DFT results

ilmenite-type MgSnO3 (R-3)
functional: HSE06
calculated minimum direct band gap: 4.82 eV
theoretical density: 5.64 g/cm3
energy relative to the most stable decomposition products: 15 meV/atom

Au8ZnAl2 (C2/m)
functional: r²SCAN
imaginary part of the interband dielectric function at 3 eV: 7.3
imaginary part of the interband dielectric function at 5 eV: 4.8